W₅TaAl₂ (space group P4̄m2, No. 115) / GGA-PBEsol / elastic constant C33 495.2 GPa / elastic constant C44 118.9 GPa / Poisson's ratio (Hill average) 0.263 / longitudinal speed of sound in a polycrystal 5.368 km/s / transverse speed of sound in a polycrystal 3.043 km/s / elastic Debye temperature 404.4 K
Ba2InReO6 (space group Fm-3m) / r²SCAN / mean spins with what they induce (Re) 1.98 μB
Cs₂AcScSe₄ (space group P2/m, No. 10) / r2SCAN+rVV10 / energy above hull 59 meV/atom / cohesive energy 4.48 eV/atom / density 5.28 g/cm³ / formation energy with spin-orbit coupling -1.925 eV/atom
NaYBeF₆ (space group P2₁/m, No. 11) / r²SCAN / formation energy -3.82 eV per atom
LuScB₂O₆ (space group R3̄, No. 148) / HSE06+BSE (remark: doubtful) / binding energy of the lowest direct exciton 0.976 eV / energy of the lowest bright exciton 5.612 eV / refractive index at 589 nm with excitons 1.918
InAs0.125P0.875/In0.6875Al0.3125As on InP(001) / HSE06 + SOC / electron barrier from the first layer into the second 0.026 eV / hole barrier from the first layer into the second -0.257 eV / theoretical first layer's gap 1.234 eV / theoretical second layer's gap 1.003 eV
ZnScInS₄ (space group Imma, No. 74) / r²SCAN / vibrational free energy (50 K) 38 meV/atom / vibrational free energy (100 K) 35 meV/atom / vibrational free energy (200 K) 19 meV/atom / vibrational free energy (298 K) -7 meV/atom / vibrational free energy (600 K) -128 meV/atom / vibrational free energy (1000 K) -347 meV/atom
ScNiSb₂ (space group P4/nmm, No. 129) / r²SCAN / states at Fermi level with spin-orbit coupling 0.59 per eV per atom